Simulation summary

According to HSE06 + spin-orbit coupling, CaTe2 (I4/mcm, tetragonal) has an intrinsic electrical conductivity in the a direction divided by the relaxation time at 300 K of 6.3e-05 ×10¹⁸ per Ω m s, an intrinsic electrical conductivity in the a direction divided by the relaxation time at 600 K of 0.056 ×10¹⁸ per Ω m s, an intrinsic electrical conductivity in the a direction divided by the relaxation time at 900 K of 0.68 ×10¹⁸ per Ω m s, an undoped electrical conductivity over relaxation time along the c axis at 300 K of 9.8e-06 ×10¹⁸ per Ω m s, an undoped electrical conductivity over relaxation time along the c axis at 600 K of 0.0080 ×10¹⁸ per Ω m s and an undoped electrical conductivity over relaxation time along the c axis at 900 K of 0.093 ×10¹⁸ per Ω m s.
At the r2SCAN + spin-orbit coupling level, CaMg2SbAs (P3m1) (remark: The undoped crystal's own electrons and holes change the coefficient by 10 μV/K or more up to 10¹⁸ per cm³ at 900 K, and the second set's often at heavier doping and lower temperature too. Those values hang on the gap, and on giving electrons and holes the same relaxation time. r2SCAN usually makes a gap too narrow. HSE06 gives these bands a gap of 1.36 eV) shows a relaxation-time-normalized electrical conductivity of the undoped crystal at 600 K of 7.9e-05 ×10¹⁸ per Ω m s and a relaxation-time-normalized electrical conductivity of the undoped crystal at 900 K of 0.0071 ×10¹⁸ per Ω m s.
At the r2SCAN + spin-orbit coupling level, defect chalcopyrite CdGa2Te4 (I-4) shows a relaxation-time-normalized electrical conductivity of the undoped crystal at 900 K of 0.0015 ×10¹⁸ per Ω m s.
According to r2SCAN + spin-orbit coupling, CeTi2O6 (C2/c, monoclinic) has an intrinsic σ/τ along the most conductive axis at 900 K of 0.00060 ×10¹⁸ per Ω m s, an undoped σ/τ along the second-best conducting axis at 900 K of 0.00035 ×10¹⁸ per Ω m s and a σ_3/τ (undoped, 900 K) of 0.00029 ×10¹⁸ per Ω m s.
According to r2SCAN + spin-orbit coupling, dirhodium trioxide(II) (remark: The undoped crystal's own electrons and holes change the coefficient by 10 μV/K or more up to 10¹⁸ per cm³ at 600 K and up to 10¹⁹ at 900 K, and the second set's often at heavier doping and lower temperature too. Those values, of which some even have their sign reversed, hang on the gap, and on giving electrons and holes the same relaxation time. r2SCAN usually makes a gap too narrow. HSE06 gives these bands a gap of 2.53 eV) has a relaxation-time-normalized electrical conductivity of the undoped crystal at 600 K of 0.0010 ×10¹⁸ per Ω m s and a relaxation-time-normalized electrical conductivity of the undoped crystal at 900 K of 0.045 ×10¹⁸ per Ω m s.
At the r2SCAN + spin-orbit coupling level, Y2Se2S (Cmcm) (remark: The undoped crystal's own electrons and holes change the coefficient by 10 μV/K or more up to 10¹⁸ per cm³ at 900 K, and the second set's often at heavier doping and lower temperature too. Those values hang on the gap, and on giving electrons and holes the same relaxation time. r2SCAN usually makes a gap too narrow. HSE06 gives these bands a gap of 1.27 eV) shows an intrinsic electrical conductivity in the a direction divided by the relaxation time at 600 K of 0.00062 ×10¹⁸ per Ω m s, an intrinsic electrical conductivity in the a direction divided by the relaxation time at 900 K of 0.020 ×10¹⁸ per Ω m s, a relaxation-time-normalized electrical conductivity of the undoped crystal parallel to the b axis at 600 K of 0.00049 ×10¹⁸ per Ω m s, a relaxation-time-normalized electrical conductivity of the undoped crystal parallel to the b axis at 900 K of 0.016 ×10¹⁸ per Ω m s, an undoped electrical conductivity over relaxation time along the c axis at 600 K of 0.00081 ×10¹⁸ per Ω m s and an undoped electrical conductivity over relaxation time along the c axis at 900 K of 0.025 ×10¹⁸ per Ω m s.
According to r2SCAN + spin-orbit coupling, CsHgBr3 (P3121) has an intrinsic electrical conductivity in the a direction divided by the relaxation time at 900 K of 0.00063 ×10¹⁸ per Ω m s and an undoped electrical conductivity over relaxation time along the c axis at 900 K of 0.00066 ×10¹⁸ per Ω m s.
At the HSE06 + spin-orbit coupling level, As5Te7I (Cm, monoclinic) shows a σ_3/τ (undoped, 300 K) of 1.8e-05 ×10¹⁸ per Ω m s, a σ_3/τ (undoped, 600 K) of 0.012 ×10¹⁸ per Ω m s and a σ_3/τ (undoped, 900 K) of 0.13 ×10¹⁸ per Ω m s.
According to r2SCAN + spin-orbit coupling, Sr4BiSbO (I4mm, tetragonal) (remark: The undoped crystal's own electrons and holes change the coefficient by 10 μV/K or more up to 10¹⁸ per cm³ at 900 K, and the second set's often at heavier doping and lower temperature too. Those values hang on the gap, and on giving electrons and holes the same relaxation time. r2SCAN usually makes a gap too narrow. HSE06 gives these bands a gap of 1.11 eV) has an intrinsic electrical conductivity in the a direction divided by the relaxation time at 600 K of 0.00041 ×10¹⁸ per Ω m s, an intrinsic electrical conductivity in the a direction divided by the relaxation time at 900 K of 0.017 ×10¹⁸ per Ω m s, an undoped electrical conductivity over relaxation time along the c axis at 600 K of 7.9e-05 ×10¹⁸ per Ω m s and an undoped electrical conductivity over relaxation time along the c axis at 900 K of 0.0036 ×10¹⁸ per Ω m s.
At the HSE06 + spin-orbit coupling level, LiAs (lithium monoarsenide) (P21/c, monoclinic) shows a relaxation-time-normalized electrical conductivity of the undoped crystal at 600 K of 0.00060 ×10¹⁸ per Ω m s and a relaxation-time-normalized electrical conductivity of the undoped crystal at 900 K of 0.025 ×10¹⁸ per Ω m s.
According to HSE06 + spin-orbit coupling, Zn2TeS (P-4m2) has a relaxation-time-normalized electrical conductivity of the undoped crystal at 900 K of 9.5e-05 ×10¹⁸ per Ω m s.
At the r2SCAN + spin-orbit coupling level, CoPSe (cobalt phosphoselenide) (P21/c, monoclinic) (remark: The undoped crystal's own electrons and holes change the coefficient by 10 μV/K or more up to 10¹⁹ per cm³ at 600 K and up to 10²⁰ at 900 K, and the second set's often at heavier doping and lower temperature too. Those values hang on the gap, and on giving electrons and holes the same relaxation time. r2SCAN usually makes a gap too narrow. HSE06 gives these bands a gap of 0.92 eV) shows a σ_3/τ (undoped, 300 K) of 0.0070 ×10¹⁸ per Ω m s, a σ_3/τ (undoped, 600 K) of 0.30 ×10¹⁸ per Ω m s and a σ_3/τ (undoped, 900 K) of 1.4 ×10¹⁸ per Ω m s.
According to HSE06 + spin-orbit coupling, InCl (indium monochloride) (Cmcm, orthorhombic) has a relaxation-time-normalized electrical conductivity of the undoped crystal at 900 K of 0.0015 ×10¹⁸ per Ω m s.
At the r2SCAN + spin-orbit coupling level, Ag2BeSnSe4 (I-4, tetragonal) (remark: The undoped crystal's own electrons and holes change the coefficient by 10 μV/K or more up to 10¹⁸ per cm³ at 900 K, and the second set's often at heavier doping and lower temperature too. Those values hang on the gap, and on giving electrons and holes the same relaxation time. r2SCAN usually makes a gap too narrow. HSE06 gives these bands a gap of 1.39 eV) shows a relaxation-time-normalized electrical conductivity of the undoped crystal at 600 K of 0.0012 ×10¹⁸ per Ω m s and a relaxation-time-normalized electrical conductivity of the undoped crystal at 900 K of 0.038 ×10¹⁸ per Ω m s.
At the r2SCAN + spin-orbit coupling level, K3Cu3P2 (R-3m, rhombohedral) (remark: The undoped crystal's own electrons and holes change the coefficient by 10 μV/K or more up to 10¹⁸ per cm³ at 900 K, and the second set's often at heavier doping and lower temperature too. Those values hang on the gap, and on giving electrons and holes the same relaxation time. r2SCAN usually makes a gap too narrow. HSE06 gives these bands a gap of 2.08 eV) shows an intrinsic electrical conductivity in the a direction divided by the relaxation time at 900 K of 0.0031 ×10¹⁸ per Ω m s and an undoped electrical conductivity over relaxation time along the c axis at 900 K of 0.0016 ×10¹⁸ per Ω m s.
At the r2SCAN + spin-orbit coupling level, Bi2Ge3S6 (C2/m, monoclinic) (remark: The undoped crystal's own electrons and holes change the coefficient by 10 μV/K or more up to 10¹⁸ per cm³ at 300 K, up to 10¹⁹ at 600 K and up to 10²⁰ at 900 K, and the second set's often at heavier doping and lower temperature too. Those values, of which some even have their sign reversed, hang on the gap, and on giving electrons and holes the same relaxation time. r2SCAN usually makes a gap too narrow. HSE06 gives these bands a gap of 0.38 eV) shows a relaxation-time-normalized electrical conductivity of the undoped crystal at 300 K of 0.049 ×10¹⁸ per Ω m s, a relaxation-time-normalized electrical conductivity of the undoped crystal at 600 K of 0.56 ×10¹⁸ per Ω m s and a relaxation-time-normalized electrical conductivity of the undoped crystal at 900 K of 1.6 ×10¹⁸ per Ω m s.
According to HSE06 + spin-orbit coupling, MoSeS (molybdenum sulfoselenide) (P-6m2, hexagonal) has a relaxation-time-normalized electrical conductivity of the undoped crystal at 600 K of 0.00087 ×10¹⁸ per Ω m s and a relaxation-time-normalized electrical conductivity of the undoped crystal at 900 K of 0.031 ×10¹⁸ per Ω m s.
At the r2SCAN + spin-orbit coupling level, Ba2ZnBiSb (Cmc21, orthorhombic) (remark: The undoped crystal's own electrons and holes change the coefficient by 10 μV/K or more up to 10¹⁸ per cm³ at 300 K, up to 10¹⁹ at 600 K and up to 10¹⁹ at 900 K, and the second set's often at heavier doping and lower temperature too. Those values, of which some even have their sign reversed, hang on the gap, and on giving electrons and holes the same relaxation time. r2SCAN usually makes a gap too narrow. HSE06 gives these bands a gap of 0.25 eV) shows a relaxation-time-normalized electrical conductivity of the undoped crystal at 300 K of 0.043 ×10¹⁸ per Ω m s, a relaxation-time-normalized electrical conductivity of the undoped crystal at 600 K of 0.41 ×10¹⁸ per Ω m s and a relaxation-time-normalized electrical conductivity of the undoped crystal at 900 K of 1.2 ×10¹⁸ per Ω m s.
At the HSE06 + spin-orbit coupling level, MoO3 (molybdic anhydride) (P4/nmm, tetragonal) shows a relaxation-time-normalized electrical conductivity of the undoped crystal at 600 K of 0.0094 ×10¹⁸ per Ω m s and a relaxation-time-normalized electrical conductivity of the undoped crystal at 900 K of 0.19 ×10¹⁸ per Ω m s.
According to r2SCAN + spin-orbit coupling, Tl2PbZrS4 (C2/c, monoclinic) (remark: The undoped crystal's own electrons and holes change the coefficient by 10 μV/K or more up to 10¹⁸ per cm³ at 900 K, and the second set's often at heavier doping and lower temperature too. Those values hang on the gap, and on giving electrons and holes the same relaxation time. r2SCAN usually makes a gap too narrow. HSE06 gives these bands a gap of 1.19 eV) has an intrinsic σ/τ along the most conductive axis at 600 K of 0.00045 ×10¹⁸ per Ω m s, an intrinsic σ/τ along the most conductive axis at 900 K of 0.016 ×10¹⁸ per Ω m s, an undoped σ/τ along the second-best conducting axis at 600 K of 0.00029 ×10¹⁸ per Ω m s, an undoped σ/τ along the second-best conducting axis at 900 K of 0.011 ×10¹⁸ per Ω m s, a σ_3/τ (undoped, 600 K) of 0.00027 ×10¹⁸ per Ω m s and a σ_3/τ (undoped, 900 K) of 0.0097 ×10¹⁸ per Ω m s.
According to HSE06 + spin-orbit coupling, Tc2P3 (C2/m, monoclinic) has a relaxation-time-normalized electrical conductivity of the undoped crystal at 300 K of 170 ×10¹⁸ per Ω m s, a relaxation-time-normalized electrical conductivity of the undoped crystal at 600 K of 170 ×10¹⁸ per Ω m s and a relaxation-time-normalized electrical conductivity of the undoped crystal at 900 K of 170 ×10¹⁸ per Ω m s.
At the HSE06 + spin-orbit coupling level, ordered Hg0.5Cd0.5Te (I-42d, tetragonal) shows a relaxation-time-normalized electrical conductivity of the undoped crystal at 300 K of 0.00010 ×10¹⁸ per Ω m s, a relaxation-time-normalized electrical conductivity of the undoped crystal at 600 K of 0.028 ×10¹⁸ per Ω m s and a relaxation-time-normalized electrical conductivity of the undoped crystal at 900 K of 0.22 ×10¹⁸ per Ω m s.
At the HSE06 + spin-orbit coupling level, InSe (I4/mmm) shows an intrinsic electrical conductivity in the a direction divided by the relaxation time at 300 K of 0.20 ×10¹⁸ per Ω m s, an intrinsic electrical conductivity in the a direction divided by the relaxation time at 600 K of 1.9 ×10¹⁸ per Ω m s, an intrinsic electrical conductivity in the a direction divided by the relaxation time at 900 K of 5.1 ×10¹⁸ per Ω m s, an undoped electrical conductivity over relaxation time along the c axis at 300 K of 0.39 ×10¹⁸ per Ω m s, an undoped electrical conductivity over relaxation time along the c axis at 600 K of 3.6 ×10¹⁸ per Ω m s and an undoped electrical conductivity over relaxation time along the c axis at 900 K of 10 ×10¹⁸ per Ω m s.
At the r2SCAN + spin-orbit coupling level, Ba2GaSbO (P21/m, monoclinic) (remark: The undoped crystal's own electrons and holes change the coefficient by 10 μV/K or more up to 10¹⁹ per cm³ at 600 K and up to 10²⁰ at 900 K, and the second set's often at heavier doping and lower temperature too. Those values, of which some even have their sign reversed, hang on the gap, and on giving electrons and holes the same relaxation time. r2SCAN usually makes a gap too narrow. HSE06 gives these bands a gap of 0.51 eV) shows an intrinsic σ/τ along the most conductive axis at 300 K of 0.0036 ×10¹⁸ per Ω m s, an intrinsic σ/τ along the most conductive axis at 600 K of 0.30 ×10¹⁸ per Ω m s, an intrinsic σ/τ along the most conductive axis at 900 K of 1.6 ×10¹⁸ per Ω m s, an undoped σ/τ along the second-best conducting axis at 300 K of 0.0019 ×10¹⁸ per Ω m s, an undoped σ/τ along the second-best conducting axis at 600 K of 0.16 ×10¹⁸ per Ω m s and an undoped σ/τ along the second-best conducting axis at 900 K of 0.80 ×10¹⁸ per Ω m s.
According to r2SCAN + spin-orbit coupling, RbAuBr4 (P21/c) (remark: The undoped crystal's own electrons and holes change the coefficient by 10 μV/K or more up to 10¹⁸ per cm³ at 900 K, and the second set's often at heavier doping and lower temperature too. Those values hang on the gap, and on giving electrons and holes the same relaxation time. r2SCAN usually makes a gap too narrow; The holes are so heavy that they may hop rather than move in bands, which the calculation assumes) has a relaxation-time-normalized electrical conductivity of the undoped crystal at 900 K of 0.00055 ×10¹⁸ per Ω m s.
At the r2SCAN + spin-orbit coupling level, Rb2LiAlBi2 (Ibam) (remark: The undoped crystal's own electrons and holes change the coefficient by 10 μV/K or more up to 10¹⁸ per cm³ at 600 K and up to 10¹⁹ at 900 K, and the second set's often at heavier doping and lower temperature too. Those values hang on the gap, and on giving electrons and holes the same relaxation time. r2SCAN usually makes a gap too narrow. HSE06 gives these bands a gap of 0.55 eV) shows an intrinsic electrical conductivity in the a direction divided by the relaxation time at 300 K of 3.8e-05 ×10¹⁸ per Ω m s, an intrinsic electrical conductivity in the a direction divided by the relaxation time at 600 K of 0.020 ×10¹⁸ per Ω m s, an intrinsic electrical conductivity in the a direction divided by the relaxation time at 900 K of 0.25 ×10¹⁸ per Ω m s and a relaxation-time-normalized electrical conductivity of the undoped crystal parallel to the b axis at 900 K of 0.047 ×10¹⁸ per Ω m s.
At the r2SCAN + spin-orbit coupling level, TmBi2O4Cl (P4/mmm, tetragonal) shows an intrinsic electrical conductivity in the a direction divided by the relaxation time at 900 K of 0.00015 ×10¹⁸ per Ω m s and an undoped electrical conductivity over relaxation time along the c axis at 900 K of 9.3e-05 ×10¹⁸ per Ω m s.
At the r2SCAN + spin-orbit coupling level, MgHfN2 (R-3m, rhombohedral) shows a relaxation-time-normalized electrical conductivity of the undoped crystal at 900 K of 0.00092 ×10¹⁸ per Ω m s.
At the r2SCAN + spin-orbit coupling level, Ba5Bi2OSe (P4/mmm, tetragonal) (remark: The undoped crystal's own electrons and holes change the coefficient by 10 μV/K or more up to 10¹⁸ per cm³ at 600 K and up to 10¹⁹ at 900 K, and the second set's often at heavier doping and lower temperature too. Those values hang on the gap, and on giving electrons and holes the same relaxation time. r2SCAN usually makes a gap too narrow. HSE06 gives these bands a gap of 0.44 eV) shows a relaxation-time-normalized electrical conductivity of the undoped crystal at 300 K of 0.0040 ×10¹⁸ per Ω m s, a relaxation-time-normalized electrical conductivity of the undoped crystal at 600 K of 0.17 ×10¹⁸ per Ω m s and a relaxation-time-normalized electrical conductivity of the undoped crystal at 900 K of 0.72 ×10¹⁸ per Ω m s.
According to r2SCAN + spin-orbit coupling, AgScCr2O8 (I-4m2, tetragonal) (remark: The undoped crystal's own electrons and holes change the coefficient by 10 μV/K or more up to 10¹⁸ per cm³ at 600 K and up to 10¹⁹ at 900 K, and the second set's often at heavier doping and lower temperature too. Those values, of which some even have their sign reversed, hang on the gap, and on giving electrons and holes the same relaxation time. r2SCAN usually makes a gap too narrow. HSE06 gives these bands a gap of 1.73 eV) has an intrinsic electrical conductivity in the a direction divided by the relaxation time at 600 K of 0.0027 ×10¹⁸ per Ω m s, an intrinsic electrical conductivity in the a direction divided by the relaxation time at 900 K of 0.058 ×10¹⁸ per Ω m s, an undoped electrical conductivity over relaxation time along the c axis at 600 K of 0.0026 ×10¹⁸ per Ω m s and an undoped electrical conductivity over relaxation time along the c axis at 900 K of 0.056 ×10¹⁸ per Ω m s.
At the r2SCAN + spin-orbit coupling level, stannite-type copper cadmium tin sulphide (remark: The undoped crystal's own electrons and holes change the coefficient by 10 μV/K or more up to 10¹⁸ per cm³ at 300 K, up to 10¹⁹ at 600 K and up to 10²⁰ at 900 K, and the second set's often at heavier doping and lower temperature too. Those values, of which some even have their sign reversed, hang on the gap, and on giving electrons and holes the same relaxation time. r2SCAN usually makes a gap too narrow. HSE06 gives these bands a gap of 1.07 eV) shows a relaxation-time-normalized electrical conductivity of the undoped crystal at 300 K of 0.0087 ×10¹⁸ per Ω m s, a relaxation-time-normalized electrical conductivity of the undoped crystal at 600 K of 0.32 ×10¹⁸ per Ω m s and a relaxation-time-normalized electrical conductivity of the undoped crystal at 900 K of 1.3 ×10¹⁸ per Ω m s.
At the HSE06 + spin-orbit coupling level, Ti3GaC2 MAX phase shows a relaxation-time-normalized electrical conductivity of the undoped crystal at 300 K of 300 ×10¹⁸ per Ω m s, a relaxation-time-normalized electrical conductivity of the undoped crystal at 600 K of 300 ×10¹⁸ per Ω m s and a relaxation-time-normalized electrical conductivity of the undoped crystal at 900 K of 300 ×10¹⁸ per Ω m s.